Calculated properties

Calculations on GeSiC₂ (P6̄m2) with PBE+D2 yield a unit cell volume of 56.71 Å³, a number of atoms in the cell of 4 and a volume per atom of 14.18 Å³.

Calculations on Li₂P₃ (C2/m) with LDA yield a unit cell volume (Z = 4) of 362.6 Å³.

With PET-OMat-S (machine-learned potential), we obtain for Y₄Ru₃Pd (P4/mmm) a unit cell volume (8 atoms) of 161.0 Å³ and a volume per atom of 20.13 Å³.

Calculations on cesium monouranate (I4/mmm) with PBEsol yield a unit cell volume of 283.4 Å³ and a number of atoms in the cell of 14.

With r2SCAN, we obtain for Y₄Co₂In₅ (P2/m) a unit cell volume of 259.3 Å³ and a number of formula units Z of 1.

Calculations on GeY₂S₄ (I4̄m2) with LDA yield a unit cell volume (Z = 2) of 308.9 Å³.

With r2SCAN, we obtain for SmAg2In (Fm-3m) a unit cell volume of 346.4 Å³, a number of formula units Z of 4 and a volume per atom of 21.65 Å³.

Calculations on HfZr₃Ga₂ (Fmm2) with MACE-MPA-0 (machine-learned potential) yield a unit cell volume of 482.8 Å³ and a number of formula units Z of 4.

With HSE06, we obtain for Ca2Sc6O (Fm-3m) a unit cell volume of 901.4 Å³ and a number of atoms in the cell of 36.

With PET-OMat-S (machine-learned potential), we obtain for YPd₂Al (P6₃/mmc) a unit cell volume of 152.3 Å³, a number of formula units Z of 2 and a volume per atom of 19.04 Å³.

With PET-OMat-S (machine-learned potential), we obtain for K₃GaTe₃ (P2₁/c) a unit cell volume (Z = 4) of 1137 Å³.

With r2SCAN+U+rVV10, we obtain for TlVCl₄ (I4₁/amd) a unit cell volume of 787.9 Å³ and a number of atoms in the cell of 24.

With PBE, we obtain for AlCu (R3̄m) a unit cell volume (hexagonal axes, Z = 3) of 82.85 Å³.

Calculations on Cr₅Si₃ (I4/mcm) with rev-vdW-DF2 yield a unit cell volume of 372.5 Å³, a number of formula units Z of 4 and a volume per atom of 11.64 Å³.

Calculations on AuAg (R-3m) with vdW-DF-C09 yield a unit cell volume (hexagonal axes, 6 atoms) of 101.3 Å³.

Calculations on Sc₆Ir₃Cu₂Ag (Immm) with r2SCAN yield a unit cell volume (24 atoms) of 411.3 Å³.

With PBEsol, we obtain for CsCl-type InPd a unit cell volume (Z = 1) of 34.25 Å³.

With r2SCAN, we obtain for Ag₆SeF₁₂ (R3̄) a unit cell volume (hexagonal axes, 57 atoms) of 856.1 Å³.

Calculations on C₄H₆N₆Se₃ (C2/c) with HSE06+D3 yield a unit cell volume (Z = 4) of 980.9 Å³ and a volume per atom of 12.91 Å³.

With r2SCAN, we obtain for moly disilicide (Cccm) a unit cell volume (Z = 8) of 319.7 Å³.

With r2SCAN, we obtain for copper tantalum telluride (P4̄3m) a unit cell volume (Z = 1) of 211.8 Å³.

With MACE-MPA-0 (machine-learned potential), we obtain for HfCuZn₄ (P6/mmm) a unit cell volume of 91.15 Å³, a number of formula units Z of 1 and a volume per atom of 15.19 Å³.

With r2SCAN+U, we obtain for BaMn₂O₄ (Pbcm) a unit cell volume of 372.7 Å³, a number of formula units Z of 4 and a volume per atom of 13.31 Å³.

Calculations on Cu₂SeBr₂ (Pmmm) with rev-vdW-DF2 yield a unit cell volume (Z = 1) of 130.8 Å³ and a volume per atom of 26.16 Å³.